Crystal	Space group	Method	Plasma frequency [eV]	Rms Fermi velocity [×10⁵ m/s]	Resistivity times mean free path [×10⁻¹⁶ Ω m²]	Lowest plasma frequency [eV]	Highest plasma frequency [eV]	Resistivity times mean free path along best axis [×10⁻¹⁶ Ω m²]
barium gold indium germanide Ba₂Au₃In₄Ge	P-4m2, No. 115	r2SCAN meta-GGA	3.71	4.95	19.0	2.12	4.28	14.6
intermetallic Zr₂RhAu	Amm2, No. 38	r2SCAN meta-GGA	3.33	3.48	16.9	3.28	3.36	15.7
intermetallic LaFe₄Sn₆	I-42m, No. 121	r2SCAN meta-GGA	3.13	4.59	26.4	2.85	3.26	25.7
intermetallic U₂Ni₂Sn	P4/mbm, No. 127	r2SCAN meta-GGA	1.77	1.74	28.9	1.67	1.96	24.5
intermetallic Tb₂Pd₂Pb	P4/mbm, No. 127	r2SCAN meta-GGA	4.25	5.59	16.5	3.66	5.23	12.6
intermetallic Ti₅Pd₆Al	Immm, No. 71	r2SCAN meta-GGA	2.99	2.59	16.5	2.60	3.25	14.0
intermetallic CaY₂Pd₂	P4/mbm, No. 127	r2SCAN meta-GGA	3.09	3.12	17.4	2.97	3.31	15.2
intermetallic Sr₂MgRh₃Zn₄	P-4m2, No. 115	r2SCAN meta-GGA	3.19	4.25	23.0	2.87	3.34	21.1